Computed values

- ZnGa23Nb5PO48 (P1): DFT (r2SCAN) volume of the unit cell 881.4 Å³, number of formula units Z 1, volume per atom 11.30 Å³
- tetragonal CrPt<sub>5</sub>As (P4/mmm, no. 123): PET-OMat-S (machine-learned potential) unit cell volume (7 atoms) 112.3 Å³
- Na2Co(H2P2O7)2·4H2O (P21/m): r²SCAN+U+rVV10 conventional cell volume (Z = 2) 745.2 Å³
- tetragonal YZr<sub>2</sub>Pt<sub>2</sub>Rh (I4mm, no. 107): DFT (r2SCAN) volume of the unit cell 466.2 Å³, number of atoms in the cell 24
- orthorhombic CdZnS<sub>2</sub> (Pmc2<sub>1</sub>, no. 26): DFT (PBEsol) conventional cell volume 174.4 Å³, number of formula units Z 2
- D019 Ti<sub>3</sub>Sn: PET-OMAD-S (machine-learned potential) cell volume V 138.7 Å³, number of atoms in the cell 8
- dolomite-type SrSn(BO3)2 (R-3): hybrid DFT (HSE06) cell volume V (hexagonal axes) 357.6 Å³, number of formula units Z 3, volume per atom 11.92 Å³
- Cr4O5F2 (P1): r²SCAN+U+rVV10 conventional cell volume (33 atoms) 336.6 Å³
- hexagonal Ba<sub>3</sub>Pd<sub>3</sub>Al<sub>2</sub> (P-62m, no. 189): vdW-DF3-opt2 volume of the unit cell 233.0 Å³, number of atoms in the cell 8
- orthorhombic AgNO<sub>2</sub> (Imm2, no. 44): rVV10 cell volume 109.1 Å³, number of atoms in the cell 8
- triclinic (Se<sub>6</sub>S<sub>2</sub>)(SeCl<sub>2</sub>)<sub>2</sub> (P1, no. 1): r²SCAN+rVV10 unit cell volume 386.0 Å³, number of formula units Z 1, volume per atom 27.57 Å³
- Ir2SbAsS2 (P21): DFT (r2SCAN) unit cell volume (12 atoms) 210.9 Å³